Simulation summary

According to r2SCAN meta-GGA, Ga₆Mn₅ in C2/m has an elastic constant C44 of 61.9 GPa, an elastic constant C55 of 35.9 GPa, an elastic constant C66 of 58.6 GPa, an elastic constant C15 of 5.9 GPa, an elastic constant C25 of 12.5 GPa and an elastic constant C35 of -32.8 GPa. According to MACE-MPA-0 (machine-learned potential), magnesium orthogermanate in I4/mmm has a lowest zone-center optical phonon frequency (negative if imaginary) of -217.2 cm-1.